Compound & Symmetry & Case & Method & Remark & Result \\
\hline
La6Rh4Pd & I-42m & - & r²SCAN & - & Re ε$_{r}$ at 633 nm wavelength 2.1; optical dielectric constant (imaginary part, 633 nm) 21 \\
SrScO(AsO4) & C2/c & - & r²SCAN & - & frequency of the most intense IR-active phonon 518 cm-1; highest infrared intensity among the vibrational modes 1623 km/mol; total integrated IR intensity 6403 km/mol; maximum polar LO phonon wavenumber 875 cm-1 \\
SrAu$_{3}$Zn$_{2}$ & Cmcm, #63 & - & r²SCAN & - & Zn quadrupolar coupling magnitude 7.91 MHz; highest Zn NQR frequency 2.36 MHz \\
Y$_{3}$MgPd$_{8}$ & R3m, #160 & - & r²SCAN & - & ⟨ε$_{2}$^inter⟩ (800–2500 nm) 47 \\
La$_{3}$YP$_{4}$ & Pm$\bar{3}$m, #221 & - & GGA-PBEsol & - & Voigt–Reuss–Hill shear modulus 48.84 GPa; aggregate Young's modulus Y (VRH) 121.8 GPa; Γ-point frequency of the computational cell's topmost phonon branch 244.0 cm-1; mixing energy relative to LaP and YP in the Fm$\bar{3}$m structure 33.85 meV/atom; Poisson's ratio (Hill) 0.246; longitudinal sound velocity v$_{l}$ (polycrystalline) 5.329 km s⁻¹ \\
Ga$_{2}$TeSe & P3m1, #156 & 2D sheet, 2L & PBEsol+D3(BJ) & - & cleavage energy 0.52 J m-2 \\
413 MAX phase AlTi$_{4}$N$_{3}$ & - & hole transport & HSE06+SOC & - & Seebeck coefficient α for a doping density of 1e+20/cm³ at 300 K 6 μV/K \\
C$_{22}$H$_{26}$CuF$_{6}$N$_{6}$O$_{2}$Si & P$\bar{1}$, #2 & - & r2SCAN+rVV10 & - & energy offset ΔE to the next same-spin valence band 0.11 eV; E$_{VBM}$ − E$_{VBM}$(opposite spin) 0.10 eV \\
Ag2In2GeO6 & C2/m & - & GGA-PBEsol & - & bulk elastic modulus 93 GPa \\
film of SiO$_{2}$(100) [P4$_{1}$2$_{1}$2] on cubic GaAs(110) & - & - & r2SCAN+rVV10 & - & shortest distance across the interface 1.83 Å \\
V$_{2}$RuGa & F$\bar{4}$3m, #216 & - & r²SCAN & - & lightness in the CIE L*a*b* color space 82; a* 0.00; b* coordinate in CIELAB colour space -1; CIELAB chroma C* 1 \\
Cs$_{3}$CaH$_{5}$ & Immm, #71 & - & an estimate of Ce³⁺'s light (r2SCAN+U ΔSCF and a learned potential's force constants, scaled to measurement) & - & estimated Ce³⁺ 5d–4f photoluminescence (PL) energy 1.85 eV \\
InTe glass (atomic ratio In:Te = 14:86) & - & - & r2SCAN+rVV10 & a learned potential made the glass & harmonic specific heat at 100 K 0.169 J/g·K; harmonic specific heat at 150 K 0.184 J/g·K; harmonic specific heat at 200 K 0.190 J/g·K; harmonic specific heat at 250 K 0.193 J/g·K; harmonic specific heat at 300 K 0.194 J/g·K; harmonic specific heat at 400 K 0.196 J/g·K \\
BaWN3 & P21/c & - & r²SCAN & - & formation energy from the elements -0.79 eV/atom \\
2H-AlP & - & - & r²SCAN & signs depend on the cell's orientation & piezoelectric matrix element e$_{15}$ (stress-charge form) -0.06 C m⁻²; piezoelectric matrix element e$_{31}$ (stress-charge form) -0.07 C m⁻²; piezoelectric matrix element e$_{33}$ (stress-charge form) 0.10 C m⁻² \\
Y$_{6}$ZnTe$_{2}$ & P$\bar{6}$2m, #189 & neutral yttrium monovacancy ($\mathrm{V_{Y}}$) (11-fold site), 27-atom supercell, referenced to the pure elements & r2SCAN+SOC & - & energy of formation 1.47 eV \\